crystal; space group; functional; result
Ru-Pt-Mn compound Ru2PtMn; Pmmm, #47; DFT (PBEsol); "cell volume V 52.58 Å³; number of atoms in the cell 4; volume per atom 13.15 Å³"
Al4As3Sb; Amm2, #38; PET-OMat-S (machine-learned potential); "unit cell volume 402.6 Å³; number of formula units Z 2; volume per atom 25.16 Å³"
LaFI2; R3m; vdW-DF-cx; "volume of the conventional unit cell (hexagonal axes) 370.4 Å³; number of atoms in the cell 12; volume per atom 30.87 Å³"
cubic BaTiO3; Pm-3m; r2SCAN+rVV10; cell volume (Z = 1) 63.94 Å³